DFT results

monoclinic MgNiZn11 (C2/m); r2SCAN; elastic tensor component C11 121 GPa; elastic tensor component C12 73.2 GPa; elastic tensor component C13 72.0 GPa; elastic tensor component C22 124 GPa; elastic tensor component C23 90.1 GPa; elastic tensor component C33 132 GPa
RuRhGaGe (F-43m); r2SCAN; elastic tensor component C11 363 GPa; elastic tensor component C12 146 GPa; elastic tensor component C44 51.5 GPa
Bi2In3O8 (C2/m); r2SCAN; elastic tensor component C11 141 GPa; elastic tensor component C12 103 GPa; elastic tensor component C13 86.3 GPa; elastic tensor component C22 199 GPa; elastic tensor component C23 120 GPa; elastic tensor component C33 184 GPa
rhombohedral Mg4GeSi (R-3m); r2SCAN; elastic tensor component C11 124 GPa; elastic tensor component C12 23.2 GPa; elastic tensor component C13 24.1 GPa; elastic tensor component C33 123 GPa; elastic tensor component C44 51.0 GPa; elastic tensor component C14 1.2 GPa
orthorhombic Zr4Ni3Pt (Pmm2); r2SCAN; elastic tensor component C44 87.1 GPa; elastic tensor component C55 12.1 GPa; elastic tensor component C66 77.5 GPa
triclinic Ba(O2)F3 (P-1); r2SCAN+rVV10; elastic tensor component C11 60.7 GPa; elastic tensor component C12 22.5 GPa; elastic tensor component C13 10.9 GPa; elastic tensor component C22 41.3 GPa; elastic tensor component C23 10.7 GPa; elastic tensor component C33 23.5 GPa
orthorhombic Pd6CuIn5 (Immm); r2SCAN; elastic tensor component C44 61.3 GPa; elastic tensor component C55 10.2 GPa; elastic tensor component C66 64.0 GPa
BaSr5Ca2 (Pbam); r2SCAN; elastic tensor component C44 9.7 GPa; elastic tensor component C55 11.5 GPa; elastic tensor component C66 2.5 GPa